Computed values

When Mo1 Nb1 S4 (P-6m2, hexagonal) is calculated with vdW-DF3-opt2, the D_calc is 4.76 g cm⁻³, the E_hull (compound itself excluded from the hull) is 20 meV atom⁻¹ and the DOS(EF) is 0.45 per eV per atom.
We ran PBE+D3(BJ) on a two-dimensional (2D) nanosheet of ordered MoS1.5Se0.5 (Pm, monoclinic) (1-layer-thick film) and found that its cleavage energy is 0.52 J/m^2.
When zinc-blende AlAs (F-43m) (at 6 GPa) is calculated with GW (G₀W₀@PBE), the computed direct gap Eg,dir is 3.592 eV. In experiments on AlAs (zincblende, F-43m) at ambient pressure, the smallest direct gap is 2.95 eV (300 K).
When Cl3 Cr7 Se9 (P1, triclinic) is calculated with r2SCAN meta-GGA, the max. atomic moment is 3.06 Bohr magnetons and the energy gain of the FM state over the most stable alternative spin configuration is 5 meV per magnetic atom.
When layered lithium cobaltate is calculated with r2SCAN meta-GGA, the D_calc is 5.12 g cm⁻³, the E_hull (compound itself excluded from the hull) is -56 meV atom⁻¹ and the energy of cohesion is 4.75 eV/atom. In the lab, it shows a density of 5.1 g/cm³.
We ran a learned potential, on a structure that the potential relaxed and DFT didn't on B3 Cs1 O9 Sn2 (P-3c1, trigonal) and found that its volume of the MLFF-optimized structure without DFT optimization is 12.75 Å³/atom, its E_f (MLIP energy and geometry, not DFT-relaxed) is -2.329 eV/atom and its MLIP energy above competing phases (MLIP-relaxed structure, no DFT relaxation) is 102 meV atom⁻¹.
When ordered Ga0.5In0.5N (R3m, rhombohedral) is calculated with GGA-PBEsol, the min. optical phonon freq. at Γ (imag. as negative) is 102.9 cm^-1, the orientation-averaged phonon thermal conductivity at 300 K is 72.04 W/m-K, the κ_lat ⊥ c at 300 K is 77.90 W/m-K, the κL along the c axis at 300 K is 60.32 W/m-K and the isotropic average of the lattice thermal conductivity tensor at 300 K in the absence of isotopic disorder is 75.59 W/m-K.
When At6 Fr2 Te1 (P-3m1, trigonal) is calculated with HSE06 hybrid DFT, the computed min. direct gap is 1.34 eV.
When Cu1 In1 Sn1 Te4 (I-4, tetragonal) is calculated with r2SCAN with spin-orbit coupling, the αR (VBM, r2SCAN) is 0.48 eV Å and the ΔE_valley (VBM, r2SCAN) is 0.000 meV.
When Mg1 Mn2 N2 (C2/m, monoclinic) is calculated with r2SCAN meta-GGA, the V/N is 10.5 Å³/atom.
We ran GGA-PBEsol on Cd2 S1 Se2 Sn1 (I4mm, tetragonal) (at the lattice parameters of Pb2SnSSe2) and found that its computed band gap is 0.00 eV.
We ran r2SCAN meta-GGA on double perovskite Sr2YbNbO6 and found that its max. atomic moment is 0.94 Bohr magnetons and its magnetic polarization J is 0.00 T.
We ran r2SCAN+rVV10 on NO2Cl (nitryl chloride) (P2_1, monoclinic) and found that its magnetic moment is 0.00 Bohr magnetons per atom.
When B2 IrAl (Pm-3m, cubic) (under an applied pressure of 4 GPa) is calculated with r2SCAN meta-GGA, the dimensionless electron–phonon coupling λel-ph is 0.094 and the electron MFP at 300 K is 129.9 nm.
We ran derived from r2SCAN and from Eliashberg theory (on PBEsol's linear response) on Ca1 N2 Ta1 (R-3m, rhombohedral) and found that its thermodynamic critical field Hc at 0 K is 120 mT.
We ran r2SCAN meta-GGA on Be1 Os3 Y2 (R-3m, rhombohedral) and found that its solar absorptance of a flat surface is 36 %, its negative of the ratio of the real to the imaginary part of the permittivity at 450 nm is 0.18, its reflectivity R(λ = 450 nm) is 54 % and its polarised reflectance contrast ΔR at 450 nm is 9 points.
When SeCl4 (selenium tetrachloride) (I4_1/amd, tetragonal) is calculated with DFT-LDA, the TDDFT reflectance at 58.4 nm is 5.5 %, the TDDFT reflectance at 30.4 nm is 0.19 %, the attenuation length at a wavelength of 58.4 nm from time-dependent DFT is 13.6 nm, the attenuation length at a wavelength of 30.4 nm from time-dependent DFT is 415.4 nm and the α⁻¹(30.4 nm)/α⁻¹(58.4 nm) is 30.6.
We ran SCAN on InAl2P2As (I-4m2) and found that its directionally averaged hole effective mass (harmonic mean) is 0.277 m_0, its Hill shear modulus is 33.52 GPa, its Hill Young's modulus EH is 88.15 GPa, its second-order elastic constant C11 is 146.7 GPa and its second-order elastic constant C12 is 32.54 GPa.
When I2 Se1 Sr2 (Pnma, orthorhombic) is calculated with HSE06 hybrid DFT, the computed min. direct gap is 3.13 eV.
When Hg2SCN (C2/m) is calculated with optB88-vdW, the V/N is 22.6 Å³/atom.
When Fe3 La1 Si1 (P4/nmm, tetragonal) is calculated with GGA-PBE, the max. atomic moment is 2.35 Bohr magnetons, the magnetic polarization J is 0.00 T, the absolute spin polarisation at the Fermi level is 0.0 % and the energy gain of the FM state over the most stable alternative spin configuration is -3 meV per magnetic atom.
When As1 Ir1 Sb1 (P2_1/c, monoclinic) is calculated with r2SCAN, of the electrons alone, at long wavelengths, the real part of the refractive index is 4.671 and the n_max − n_min is 0.267.
When SnS (tin(II) sulfide) (I4_1/amd, tetragonal) is calculated with HSE06 hybrid DFT, the computed band gap is 0.67 eV. Measurements on SnS (orthorhombic, Pnma) find a band gap of 1.11 eV (single crystal, 77 K, indirect, optical absorption).
When PbS (lead sulphide) (I4_1/amd, tetragonal) is calculated with HSE06 hybrid DFT, the computed band gap is 1.70 eV. In experiments on PbS (phase not stated), the band gap is 0.41 eV (bulk value).